Formula	Symmetry	Case	Functional	Remark	Index of refraction	Birefringence Δn
BiSbTeSe$_2$	No. 160	on the r2SCAN+rVV10 structure	r²SCAN	of the electrons alone, at long wavelengths	4.59	1.13